Computed values

MgCd2O3 (P-3m1), -0.75% biaxial strain in the (0001) plane
functional: DFT (r2SCAN)
lattice strain perpendicular to the (0001) planes: 0.591 %

Ca2In2S5 (P-3m1), -0.8% biaxial strain in the (0001) plane
functional: HSE06+D3
lattice strain perpendicular to the (0001) planes: 0.622 %

Cd$_5$ZnSSe$_5$ (R3, #146), +0.5% biaxial strain in the (0001) plane
functional: hybrid DFT (HSE06)
lattice strain perpendicular to the (0001) planes: -0.412 %